DFT results

Sr4SeS3 [C2/m]
functional: r2SCAN + spin-orbit coupling
valence split off energy: 0.21 eV
valence spin splitting: 0.00 meV
valence spin splitting coefficient α: 0.00 eV Å
conduction spin splitting: 0.00 meV
conduction spin splitting coefficient α: 0.00 eV Å